Calculated properties

Task: estimate the r2SCAN+U result for SrLa₃NiCoO₈ (space group Pm, No. 6).
Answer: Sr-site V_zz -3.95 ×10²¹ V/m², EFG asymmetry parameter η at the Sr site 0.04, modulus of the strontium nuclear quadrupole coupling e²Qq/h 29.2 MHz, highest Sr NQR frequency 4.86 MHz, Ni-site V_zz 3.34 ×10²¹ V/m² and EFG asymmetry parameter η at the Ni site 0.02

Q: What does r2SCAN+rVV10 give for Cs4CuAuAs2 (space group C2/m)?
A: The Cs-site V_zz is -6.90 ×10²¹ V/m², the EFG asymmetry parameter η at the Cs site is 0.26, the modulus of the cesium nuclear quadrupole coupling e²Qq/h is 0.572 MHz, the highest Cs NQR frequency is 0.122 MHz, the Cu-site V_zz is -9.09 ×10²¹ V/m² and the EFG asymmetry parameter η at the Cu site is 0.14.

Q: What does r2SCAN give for PdIn₄ (space group P4/mmm, No. 123)?
A: The Pd-site V_zz is 0.95 ×10²¹ V/m², the EFG asymmetry parameter η at the Pd site is 0.00, the modulus of the palladium nuclear quadrupole coupling e²Qq/h is 15.1 MHz, the highest Pd NQR frequency is 4.53 MHz, the In-site V_zz is 11.9 ×10²¹ V/m² and the EFG asymmetry parameter η at the In site is 0.26.

Task: estimate the r2SCAN result for Cs₂AgMgF₆ (space group P4/mmm, No. 123).
Answer: Cs-site V_zz 2.64 ×10²¹ V/m², EFG asymmetry parameter η at the Cs site 0.00, modulus of the cesium nuclear quadrupole coupling e²Qq/h 0.219 MHz, highest Cs NQR frequency 0.047 MHz, Ag-site V_zz -16.8 ×10²¹ V/m² and EFG asymmetry parameter η at the Ag site 0.00

Task: estimate the r2SCAN result for Ba₃H₂As₄O₁₄ (space group C2/c, No. 15).
Answer: H-site V_zz 2.79 ×10²¹ V/m², EFG asymmetry parameter η at the H site 0.15, modulus of the hydrogen nuclear quadrupole coupling e²Qq/h 0.193 MHz and highest H NQR frequency 0.152 MHz

Q: What does r2SCAN give for LaNiPd₂Ga₄ (space group R-3m, No. 166)?
A: The La-site V_zz is 5.01 ×10²¹ V/m², the EFG asymmetry parameter η at the La site is 0.00, the modulus of the lanthanum nuclear quadrupole coupling e²Qq/h is 25.0 MHz, the highest La NQR frequency is 5.35 MHz, the Pd-site V_zz is -1.06 ×10²¹ V/m² and the EFG asymmetry parameter η at the Pd site is 0.00.

Q: What does r2SCAN+rVV10 give for Cu(SCN)₂ (cupric thiocyanate) (space group P-1, No. 2)?
A: The Cu-site V_zz is -7.77 ×10²¹ V/m², the EFG asymmetry parameter η at the Cu site is 0.72, the modulus of the copper nuclear quadrupole coupling e²Qq/h is 41.3 MHz, the highest Cu NQR frequency is 22.4 MHz, the C-site V_zz is -3.09 ×10²¹ V/m² and the EFG asymmetry parameter η at the C site is 0.00.

Task: estimate the r2SCAN result for Mg₈PtGe₂ (space group C2/m, No. 12).
Answer: Ge-site V_zz -1.96 ×10²¹ V/m², modulus of the germanium nuclear quadrupole coupling e²Qq/h 9.28 MHz and highest Ge NQR frequency 1.54 MHz

Q: What does r2SCAN+rVV10 give for Rb₄HgAs₂ (space group R-3m, No. 166)?
A: The As-site V_zz is 14.7 ×10²¹ V/m², the EFG asymmetry parameter η at the As site is 0.00, the modulus of the arsenic nuclear quadrupole coupling e²Qq/h is 111 MHz and the highest As NQR frequency is 55.4 MHz.

Q: What does r2SCAN give for CaMg₂Au₂ (space group I4/mmm, No. 139)?
A: The Ca-site V_zz is 1.70 ×10²¹ V/m², the EFG asymmetry parameter η at the Ca site is 0.00, the modulus of the calcium nuclear quadrupole coupling e²Qq/h is 1.67 MHz, the highest Ca NQR frequency is 0.358 MHz and the Mg-site V_zz is 0.04 ×10²¹ V/m².

Task: estimate the r2SCAN result for CaAu₄InGa₂ (space group R-3m, No. 166).
Answer: Ca-site V_zz 0.31 ×10²¹ V/m², EFG asymmetry parameter η at the Ca site 0.00, modulus of the calcium nuclear quadrupole coupling e²Qq/h 0.302 MHz, highest Ca NQR frequency 0.065 MHz, In-site V_zz 2.20 ×10²¹ V/m² and EFG asymmetry parameter η at the In site 0.00

Task: estimate the r2SCAN result for Rh₃Cu₂Sb (space group P-3m1, No. 164).
Answer: Cu-site V_zz 0.30 ×10²¹ V/m², EFG asymmetry parameter η at the Cu site 0.00, modulus of the copper nuclear quadrupole coupling e²Qq/h 1.61 MHz, highest Cu NQR frequency 0.805 MHz, Sb-site V_zz 2.42 ×10²¹ V/m² and EFG asymmetry parameter η at the Sb site 0.00

Q: What does r2SCAN give for KSrPtO3 (space group C2/m)?
A: The K-site V_zz is -1.23 ×10²¹ V/m², the EFG asymmetry parameter η at the K site is 0.56, the modulus of the potassium nuclear quadrupole coupling e²Qq/h is 1.79 MHz, the highest K NQR frequency is 0.943 MHz, the Sr-site V_zz is -2.91 ×10²¹ V/m² and the EFG asymmetry parameter η at the Sr site is 0.95.

Q: What does r2SCAN+rVV10 give for Ag₂AtF·H₂O (space group P2₁, No. 4)?
A: The O-site V_zz is -9.47 ×10²¹ V/m², the EFG asymmetry parameter η at the O site is 0.98, the modulus of the oxygen nuclear quadrupole coupling e²Qq/h is 5.86 MHz, the highest O NQR frequency is 1.56 MHz, the At-site V_zz is -59.5 ×10²¹ V/m² and the EFG asymmetry parameter η at the At site is 0.73.

Q: What does r2SCAN+rVV10 give for C7H7NO3S (space group P-1)?
A: The N-site V_zz is -2.50 ×10²¹ V/m², the EFG asymmetry parameter η at the N site is 0.10, the modulus of the nitrogen nuclear quadrupole coupling e²Qq/h is 1.24 MHz, the highest N NQR frequency is 0.959 MHz, the S-site V_zz is -18.7 ×10²¹ V/m² and the EFG asymmetry parameter η at the S site is 0.26.

Task: estimate the r2SCAN result for HfTa₅ (space group Cmmm, No. 65).
Answer: Hf-site V_zz 6.06 ×10²¹ V/m², EFG asymmetry parameter η at the Hf site 0.34, modulus of the hafnium nuclear quadrupole coupling e²Qq/h 494 MHz and highest Hf NQR frequency 105 MHz